DFT results

| formula | symmetry | system | functional | cleavage energy [J m⁻²] |
|---|---|---|---|---|
| AgP2BiSe6 | R-3 | 2D sheet, layer count 4 | r2SCAN+D3(BJ) | 0.31 |
| HfSn3Se8 | P-3m1 | sheet, 2 layers | SevenNet-l3i5+D3(BJ) (machine-learned potential) | 0.35 |
| nickel bromide | R-3m | 2D sheet, layer count 3 | PBE+D3(BJ) | 0.27 |
| ZrPI | P3m1 | 2D sheet, layer count 3 | PET-OMat-S+D3(BJ) (machine-learned potential) | 0.50 |
| ordered AsSbSe0.5Te2.5 | Pm | 2D sheet, 1L | PBE+D3(BJ) | 0.48 |
| YCI | C2/m | 2D sheet, layer count 2 | PBE+D3(BJ) | 0.29 |
| Fe2PCl | P4mm | 2D sheet, layer count 3 | rev-vdW-DF2 | 0.45 |
| HfSTe | P3m1 | 2D sheet, layer count 3 | PBE+D3(BJ) | 0.49 |
| WSTe | R3m | 2D sheet, layer count 3 | PET-MAD-S 1.6+D3(BJ) (machine-learned potential) | 0.51 |
| ordered Bi2S0.5Se2.5 | Pm | 2D sheet, layer count 2 | PBE+D3(BJ) | 0.39 |
| BiSb3Se3Te3 | Cm | 2D sheet, 1L | MACE-MPA-0+D3(BJ) (machine-learned potential) | 0.45 |
| BiSbSTe2 | R3m | sheet, 1 layer | PBE+D3(BJ) | 0.49 |